Computed values

Within r²SCAN+rVV10, the N-terminated Ti$_{3}$AlN(001) (antiperovskite structure)–Ta(110) interface is found to have a W$_{sep}$ of 3.72 J/m², a min(W$_{sep}$, 2γ_metal) of 3.72 J/m², a θ$_{c}$ of 72 deg and a separation between the metal and substrate slabs of 2.11 angstrom. Fm-3m Rh2P(110) on I4/mcm V5Si3(110) was studied in r²SCAN+rVV10, where its W$_{sep}$ equals 4.10 J/m², its minimum atom–atom distance between film and substrate equals 2.34 angstrom and its Φ(Rh$_{2}$P) − Φ(V$_{5}$Si$_{3}$) equals 0.736 eV. a cubic InAs(111)A/rhombohedral GeSb$_{2}$Te$_{4}$(0001) junction was studied in r²SCAN+rVV10, where its W$_{sep}$ equals 0.400 J/m² and its minimum atom–atom distance between film and substrate equals 3.17 angstrom. an orthorhombic ZnSiN$_{2}$(010)/orthorhombic Ta$_{3}$N$_{5}$(110) junction was studied in r²SCAN+rVV10, where its W$_{sep}$ equals 1.91 J/m², its minimum atom–atom distance between film and substrate equals 1.73 angstrom and its interface dipole equals 0.311 eV. Within r²SCAN+rVV10, a pyroxene-type BiGaO$_{3}$(010)/monoclinic ScAl$_{3}$N$_{4}$(010) [wurtzite (11-20)] junction is found to have a W$_{sep}$ of 1.48 J/m², a minimum atom–atom distance between film and substrate of 1.79 angstrom and an interface dipole of -1.32 eV. Within r²SCAN+rVV10, R-3m Sb2Te3(0001) on R-3c Ga2O3(0001) is found to have a W$_{sep}$ of 0.42 J/m², a minimum atom–atom distance between film and substrate of 2.92 angstrom and an interface dipole of -0.88 eV. Within r²SCAN+rVV10, a cubic BaO(100)/orthorhombic antiperovskite Ba$_{3}$GeO(010) junction is found to have a W$_{sep}$ of 0.64 J/m² and a minimum atom–atom distance between film and substrate of 2.56 angstrom. Within r²SCAN+rVV10, rhombohedrally stacked bilayer MoS$_{2}$ (remark: this method failed a lab check: work of separation) is found to have a work of separation W$_{sep}$ of 0.342 J/m². a monoclinic TaSb$_{2}$(001)/cubic TiC(100) junction, lattice match 2 was studied in r²SCAN+rVV10, where its W$_{sep}$ equals 2.35 J/m², its minimum atom–atom distance between film and substrate equals 2.15 angstrom and its Φ(TaSb$_{2}$) − Φ(TiC) equals -0.904 eV. a chalcopyrite ZnSnSb$_{2}$(100)/cubic CsF(100) junction was studied in r²SCAN+rVV10, where its W$_{sep}$ equals 0.0926 J/m², its minimum atom–atom distance between film and substrate equals 3.76 angstrom and its interface dipole equals 0.0853 eV. a tetragonal AuI(001)/trigonal BaZnO$_{2}$(01$\bar{1}$2) junction was studied in r²SCAN+rVV10, where its W$_{sep}$ equals 0.362 J/m², its minimum atom–atom distance between film and substrate equals 2.62 angstrom and its interface dipole equals 0.270 eV. Within r²SCAN+rVV10, a hexagonal Mg(10$\bar{1}$0)/cubic Dy$_{2}$O$_{3}$(110) junction (remark: this method failed a lab check: work of separation) is found to have a W$_{sep}$ of 1.29 J/m². Within r²SCAN+rVV10, the PtSi(111) (MnP structure)–Al(001) interface (remark: this method failed its lab check) is found to have a W$_{sep}$ of 2.43 J/m², a min(W$_{sep}$, 2γ_metal) of 2.39 J/m² and a θ$_{c}$ of 0 deg. an orthorhombic Pd$_{7}$Se$_{4}$(100)/trigonal Sb$_{2}$Te(0001) junction was studied in r²SCAN+rVV10, where its W$_{sep}$ equals 1.44 J/m² and its minimum atom–atom distance between film and substrate equals 2.55 angstrom. a GaSe(0001) [P6$_{3}$/mmc]/tetragonal Tb$_{2}$O$_{2}$Te(101) junction was studied in r²SCAN+rVV10, where its W$_{sep}$ equals 0.40 J/m², its minimum atom–atom distance between film and substrate equals 3.18 angstrom and its interface dipole equals 0.62 eV. Within r²SCAN+rVV10, Nb(110) on ZrO2(001) (baddeleyite structure) (remark: this method failed a lab check: a work of adhesion's change between two substrates) is found to have a W$_{sep}$ of 2.42 J/m², a min(W$_{sep}$, 2γ_metal) of 2.42 J/m² and a θ$_{c}$ of 91 deg.